DFT results

[r2SCAN+rVV10] HgC2NH2I2 (No. 2): H 1s orbital occupancy per atom = 0.7, H 1s-band center vs. VBM (occupied states) = -6.41 eV, I 5p orbital occupancy per atom = 5.5, I 5p-band center vs. VBM (occupied states) = -1.10 eV
[DFT (PBEsol)] Mg3Ir2Cu(100) slab (No. 65), 8.6 Å film: density of states N(E) averaged over approximately E_F ± 0.2 eV = 0.452 states/eV per atom
[r2SCAN+rVV10 with HSE06 band edges] InSbS3 (No. 62), point defect S_In, in the growth that favours it most: defect formation energy at the valence band maximum (q = +1) = 0.12 eV, defect formation energy at the valence band maximum (q = 0) = 1.52 eV, defect formation energy at the valence band maximum (q = -1) = 2.94 eV
[r2SCAN meta-GGA] rocksalt zirconium nitride (No. 225), diffusion of Zr-site Cr via Zr vacancies (remark: The lowest form has the vacancy as far from the guest as the definition allows, so they may repel, and be kept together only by the definition): E_mig for 3D diffusion = 3.62 eV, highest solute-jump saddle-point energy E_sp = 1.84 eV
[r2SCAN+U] Ce4RhBr5 (No. 12): ρλ figure of merit along the worst transport axis = 210 ×10⁻¹⁶ Ω m², transport spin polarisation = -32 %
[r2SCAN+rVV10] P63/mmc Tm(10-10) on Cmcm Ta3N5(110): shortest interatomic distance across the interface = 2.29 Å, interfacial dipole shift = -0.59 eV
[rev-vdW-DF2] VTiNbS6 (No. 146): net spin moment = 0.12 Bohr magnetons per atom
[r2SCAN meta-GGA] LaTiPO (No. 129): wavelength of the reflectance dip = 620 nm, reflectivity at the dip = 19 %
[HSE06+SOC] InAlO3 (No. 194), conduction-band electrons: thermopower at 900 K for a doping level of 1e+18 cm⁻³ = -482 uV/K, thermopower at 900 K for a doping level of 1e+19 cm⁻³ = -287 uV/K, thermopower at 900 K for a doping level of 1e+20 cm⁻³ = -120 uV/K
[r2SCAN meta-GGA] CsAgBiF6 (P1): hole effective mass at 9° from [011] = 16 mₑ
[r2SCAN meta-GGA] Bi2MgO4 (No. 12), at 300 K: κ_L = 3.9 W/mK, monoisotopic lattice thermal conductivity = 3.9 W/mK, phonon thermal conductivity for a grain size of 100 nm = 3.1 W/mK, thermal diffusivity due to phonons = 1.7 mm²/s, volumetric heat capacity at constant volume = 2.28 MJ/(m³ K), anharmonic linewidth/frequency (heat-capacity-weighted, %) = 4.5
[r2SCAN meta-GGA] RbAgMg2Sb2 (P4mm) (remark: doubtful: the cell and its end members may not have kept one structure): mixing energy relative to RbMgSb and AgMgSb in the P4/nmm structure = 38.86 meV atom⁻¹